First-principles data

r2SCAN+SOC run on Cu₂AuY₃Mg₃ (P6̄2m), (101̄0) face, 19.2 Å thin film (remark: doubtful: it includes the strain energy of another functional's geometry) finished: E_surf = 1.3 J/m²
r2SCAN+U+rVV10 run on VFrCl₃ (P6₃/mmc) finished: Vzz at the Fr nucleus = 7.47 ×10²¹ V/m², (Vxx − Vyy)/Vzz at the Fr site = 0.00, Vzz at the V nucleus = -0.29 ×10²¹ V/m², (Vxx − Vyy)/Vzz at the V site = 0.00, absolute value of eQV_zz/h at the vanadium nucleus = 0.363 MHz, highest pure quadrupole resonance frequency of vanadium = 0.078 MHz
r2SCAN+rVV10 run on Sm₂K₃SbTe₆ (C2/m) finished: electron density-of-states effective mass = 3.1 mₑ, 300 K effective density of conduction-band states NC = 1.3e+20 cm^-3, ΔE to next CB = 0.07 eV, hole effective mass = 1.4 mₑ, density-of-states mass md* for holes = 5.0 mₑ, effective density of states in the valence band at 300 K = 2.8e+20 cm^-3
r2SCAN+rVV10 run on OsAg₂Cl₆ (R3̄) finished: electron density-of-states effective mass = 2.3 mₑ, 300 K effective density of conduction-band states NC = 9e+19 cm^-3, energy of the next same-spin conduction band above the lowest conduction band = 0.05 eV, hole effective mass = 2.7 mₑ, density-of-states mass md* for holes = 4.7 mₑ, effective density of states in the valence band at 300 K = 2.5e+20 cm^-3
r2SCAN with HSE06 band edges run on Er₃Si₅ on an AlGaAs₂(001) substrate (remark: this method failed a lab check: a barrier's change between two contacts on one III–V crystal; this method failed a lab check: a barrier's change between two nitrides or other such compounds on Si or Ge; 4f levels left out) finished: φBn = 0.407 eV, φBp = 1.33 eV
r²SCAN run on InAgZr (F4̄3m) finished: atomic volume = 23 Å³/atom
r²SCAN run on Al₂Sr₅F₁₆ (Ccce) finished: conduction-band effective mass = 0.59 mₑ
r²SCAN run on PaMnP₂N₆ (C2/c) finished: magnitude of the Mn spin magnetic moment with spin-orbit coupling = 3.23 Bohr magnetons